Simulation summary

half-Heusler YbNiSb by DFT (PBEsol) => conventional cell volume (Z = 4) 245.6 Å³, volume per atom 20.47 Å³